Calculated properties

With r2SCAN meta-GGA, we obtain for Sc6Ru5Sb (Immm) a PDOS(EF) of scandium 3d orbitals per eV per atom of Sc of 0.24, a PDOS(EF) of ruthenium 4d orbitals per eV per atom of Ru of 0.25, a PDOS(EF) of antimony 5s orbitals per eV per atom of Sb of 0.018 and a PDOS(EF) of antimony 5p orbitals per eV per atom of Sb of 0.25.
With r2SCAN meta-GGA, we obtain for Er4Os7Ge6 (Im-3m) a PDOS(EF) of erbium 5d orbitals per eV per atom of Er of 0.33, a PDOS(EF) of osmium 5d orbitals per eV per atom of Os of 1.52, a PDOS(EF) of germanium 4s orbitals per eV per atom of Ge of 0.018 and a PDOS(EF) of germanium 4p orbitals per eV per atom of Ge of 0.33.
Calculations on La5Ge4 (Pnma) with r2SCAN meta-GGA yield a PDOS(EF) of lanthanum 5d orbitals per eV per atom of La of 0.42, a PDOS(EF) of lanthanum 4f orbitals per eV per atom of La of 0.029, a PDOS(EF) of germanium 4s orbitals per eV per atom of Ge of 0.006 and a PDOS(EF) of germanium 4p orbitals per eV per atom of Ge of 0.069.
With r2SCAN meta-GGA, we obtain for Y3MgAg (Cmcm) a PDOS(EF) of yttrium 4d orbitals per eV per atom of Y of 1.10 and a PDOS(EF) of silver 4d orbitals per eV per atom of Ag of 0.083.
With r2SCAN meta-GGA, we obtain for LaCu2Sn2 (C2/m) a PDOS(EF) of lanthanum 5d orbitals per eV per atom of La of 0.45, a PDOS(EF) of lanthanum 4f orbitals per eV per atom of La of 0.079, a PDOS(EF) of copper 3d orbitals per eV per atom of Cu of 0.073, a PDOS(EF) of tin 5s orbitals per eV per atom of Sn of 0.028 and a PDOS(EF) of tin 5p orbitals per eV per atom of Sn of 0.27.
With r2SCAN+U, we obtain for InV2O5 (Cmcm) a PDOS(EF) of indium 5s orbitals per eV per atom of In of 0.017, a PDOS(EF) of indium 5p orbitals per eV per atom of In of 0.013, a PDOS(EF) of vanadium 3d orbitals per eV per atom of V of 0.62 and a PDOS(EF) of oxygen 2p orbitals per eV per atom of O of 0.068.
With r2SCAN meta-GGA, we obtain for TiIrGe (Pnma) a PDOS(EF) of titanium 3d orbitals per eV per atom of Ti of 1.40, a PDOS(EF) of iridium 5d orbitals per eV per atom of Ir of 0.61, a PDOS(EF) of germanium 4s orbitals per eV per atom of Ge of 0.013 and a PDOS(EF) of germanium 4p orbitals per eV per atom of Ge of 0.19.
Calculations on Mg5InSn2 (Immm) with r2SCAN meta-GGA yield a PDOS(EF) of indium 5s orbitals per eV per atom of In of 0.10, a PDOS(EF) of indium 5p orbitals per eV per atom of In of 0.48, a PDOS(EF) of tin 5s orbitals per eV per atom of Sn of 0.053 and a PDOS(EF) of tin 5p orbitals per eV per atom of Sn of 0.41.
Calculations on Ho12Pt7In (I4/mcm) with r2SCAN meta-GGA yield a PDOS(EF) of holmium 5d orbitals per eV per atom of Ho of 0.69, a PDOS(EF) of platinum 5d orbitals per eV per atom of Pt of 0.10, a PDOS(EF) of indium 5s orbitals per eV per atom of In of 0.023 and a PDOS(EF) of indium 5p orbitals per eV per atom of In of 0.48.
Calculations on RhTi3Te6 (R-3) with r2SCAN meta-GGA yield a PDOS(EF) of rhodium 4d orbitals per eV per atom of Rh of 0.82, a PDOS(EF) of titanium 3d orbitals per eV per atom of Ti of 1.09, a PDOS(EF) of tellurium 5s orbitals per eV per atom of Te of 0.020 and a PDOS(EF) of tellurium 5p orbitals per eV per atom of Te of 0.18.
Calculations on Y6CoPd2 (P2_1/c) with r2SCAN meta-GGA yield a PDOS(EF) of yttrium 4d orbitals per eV per atom of Y of 0.98, a PDOS(EF) of cobalt 3d orbitals per eV per atom of Co of 0.36 and a PDOS(EF) of palladium 4d orbitals per eV per atom of Pd of 0.10.
With r2SCAN meta-GGA, we obtain for Ba4CuGa4 (P4_2/nmc) a PDOS(EF) of barium 5d orbitals per eV per atom of Ba of 0.36, a PDOS(EF) of copper 3d orbitals per eV per atom of Cu of 0.023, a PDOS(EF) of gallium 4s orbitals per eV per atom of Ga of 0.007 and a PDOS(EF) of gallium 4p orbitals per eV per atom of Ga of 0.12.
With r2SCAN meta-GGA, we obtain for Ni21InB20 (Pm-3m) a PDOS(EF) of nickel 3d orbitals per eV per atom of Ni of 0.58, a PDOS(EF) of indium 5s orbitals per eV per atom of In of 0.17, a PDOS(EF) of indium 5p orbitals per eV per atom of In of 0.032 and a PDOS(EF) of boron 2p orbitals per eV per atom of B of 0.19.
Calculations on Cu4AuZn (P2_1/m) with r2SCAN meta-GGA yield a PDOS(EF) of copper 3d orbitals per eV per atom of Cu of 0.089, a PDOS(EF) of gold 5d orbitals per eV per atom of Au of 0.077 and a PDOS(EF) of zinc 3d orbitals per eV per atom of Zn of 0.006.
With r2SCAN meta-GGA, we obtain for VGa2Al (I-4m2) a PDOS(EF) of vanadium 3d orbitals per eV per atom of V of 0.55, a PDOS(EF) of gallium 4s orbitals per eV per atom of Ga of 0.00, a PDOS(EF) of gallium 4p orbitals per eV per atom of Ga of 0.018 and a PDOS(EF) of aluminum 3p orbitals per eV per atom of Al of 0.016.
With r2SCAN meta-GGA, we obtain for ScZrNi2Sb2 (I-42d) a PDOS(EF) of scandium 3d orbitals per eV per atom of Sc of 0.49, a PDOS(EF) of zirconium 4d orbitals per eV per atom of Zr of 0.74, a PDOS(EF) of nickel 3d orbitals per eV per atom of Ni of 0.35, a PDOS(EF) of antimony 5s orbitals per eV per atom of Sb of 0.009 and a PDOS(EF) of antimony 5p orbitals per eV per atom of Sb of 0.16.
With r2SCAN meta-GGA, we obtain for CaScCu2 (P4/mmm) a PDOS(EF) of calcium 3d orbitals per eV per atom of Ca of 0.71, a PDOS(EF) of scandium 3d orbitals per eV per atom of Sc of 1.03 and a PDOS(EF) of copper 3d orbitals per eV per atom of Cu of 0.094.
Calculations on ScZr4 (I4/m) with r2SCAN meta-GGA yield a PDOS(EF) of scandium 3d orbitals per eV per atom of Sc of 0.90 and a PDOS(EF) of zirconium 4d orbitals per eV per atom of Zr of 1.32.
Calculations on BaAuSn2 (Cmcm) with r2SCAN meta-GGA yield a PDOS(EF) of barium 5d orbitals per eV per atom of Ba of 0.35, a PDOS(EF) of gold 5d orbitals per eV per atom of Au of 0.10, a PDOS(EF) of tin 5s orbitals per eV per atom of Sn of 0.046 and a PDOS(EF) of tin 5p orbitals per eV per atom of Sn of 0.37.
Calculations on ScAuGe (P-6m2) with r2SCAN meta-GGA yield a PDOS(EF) of scandium 3d orbitals per eV per atom of Sc of 0.27, a PDOS(EF) of gold 5d orbitals per eV per atom of Au of 0.032, a PDOS(EF) of germanium 4s orbitals per eV per atom of Ge of 0.006 and a PDOS(EF) of germanium 4p orbitals per eV per atom of Ge of 0.066.
Calculations on Zr6CoSb2 (P-62m) with r2SCAN meta-GGA yield a PDOS(EF) of zirconium 4d orbitals per eV per atom of Zr of 0.75, a PDOS(EF) of cobalt 3d orbitals per eV per atom of Co of 0.68, a PDOS(EF) of antimony 5s orbitals per eV per atom of Sb of 0.005 and a PDOS(EF) of antimony 5p orbitals per eV per atom of Sb of 0.056.
With r2SCAN meta-GGA, we obtain for MgIn (I41/amd) a PDOS(EF) of indium 5s orbitals per eV per atom of In of 0.095 and a PDOS(EF) of indium 5p orbitals per eV per atom of In of 0.46.
With r2SCAN meta-GGA, we obtain for Ba2RhPtGa (P4/nmm) a PDOS(EF) of barium 5d orbitals per eV per atom of Ba of 0.46, a PDOS(EF) of rhodium 4d orbitals per eV per atom of Rh of 0.46, a PDOS(EF) of platinum 5d orbitals per eV per atom of Pt of 0.051, a PDOS(EF) of gallium 4s orbitals per eV per atom of Ga of 0.054 and a PDOS(EF) of gallium 4p orbitals per eV per atom of Ga of 0.48.
With r2SCAN meta-GGA, we obtain for Fe3PtAs4 (Pm) a PDOS(EF) of iron 3d orbitals per eV per atom of Fe of 0.72, a PDOS(EF) of platinum 5d orbitals per eV per atom of Pt of 0.19, a PDOS(EF) of arsenic 4s orbitals per eV per atom of As of 0.039 and a PDOS(EF) of arsenic 4p orbitals per eV per atom of As of 0.20.
With r2SCAN meta-GGA, we obtain for Ca2Ni3B6 (Cmmm) a PDOS(EF) of calcium 3d orbitals per eV per atom of Ca of 0.16, a PDOS(EF) of nickel 3d orbitals per eV per atom of Ni of 0.35 and a PDOS(EF) of boron 2p orbitals per eV per atom of B of 0.21.
With r2SCAN meta-GGA, we obtain for Pd8Pt2Bi (C2/m) a PDOS(EF) of palladium 4d orbitals per eV per atom of Pd of 0.98, a PDOS(EF) of platinum 5d orbitals per eV per atom of Pt of 1.64, a PDOS(EF) of bismuth 6s orbitals per eV per atom of Bi of 0.11 and a PDOS(EF) of bismuth 6p orbitals per eV per atom of Bi of 0.25.
Calculations on C14 WFe2 with r2SCAN meta-GGA yield a PDOS(EF) of tungsten 5d orbitals per eV per atom of W of 0.69 and a PDOS(EF) of iron 3d orbitals per eV per atom of Fe of 0.57.
Calculations on Pd2InF8 (C2/m) with r2SCAN+rVV10 yield a PDOS(EF) of palladium 4d orbitals per eV per atom of Pd of 0.42, a PDOS(EF) of indium 5s orbitals per eV per atom of In of 0.003, a PDOS(EF) of indium 5p orbitals per eV per atom of In of 0.001 and a PDOS(EF) of fluorine 2p orbitals per eV per atom of F of 0.033.
With r2SCAN meta-GGA, we obtain for Th2SbN2 (I4/mmm) a PDOS(EF) of thorium 6d orbitals per eV per atom of Th of 0.043, a PDOS(EF) of thorium 5f orbitals per eV per atom of Th of 0.042, a PDOS(EF) of antimony 5s orbitals per eV per atom of Sb of 0.012, a PDOS(EF) of antimony 5p orbitals per eV per atom of Sb of 0.59 and a PDOS(EF) of nitrogen 2p orbitals per eV per atom of N of 0.033.
With r2SCAN meta-GGA, we obtain for NbRu5Ga4 (P4/mmm) a PDOS(EF) of niobium 4d orbitals per eV per atom of Nb of 0.20, a PDOS(EF) of ruthenium 4d orbitals per eV per atom of Ru of 0.94, a PDOS(EF) of gallium 4s orbitals per eV per atom of Ga of 0.008 and a PDOS(EF) of gallium 4p orbitals per eV per atom of Ga of 0.12.
Calculations on YMgPt4Al2 (R-3m) with r2SCAN meta-GGA yield a PDOS(EF) of yttrium 4d orbitals per eV per atom of Y of 0.81, a PDOS(EF) of platinum 5d orbitals per eV per atom of Pt of 0.20 and a PDOS(EF) of aluminum 3p orbitals per eV per atom of Al of 0.41.
Calculations on TiV4S8 (P6_3/mmc) with r2SCAN meta-GGA yield a PDOS(EF) of titanium 3d orbitals per eV per atom of Ti of 1.31, a PDOS(EF) of vanadium 3d orbitals per eV per atom of V of 0.40 and a PDOS(EF) of sulfur 3p orbitals per eV per atom of S of 0.045.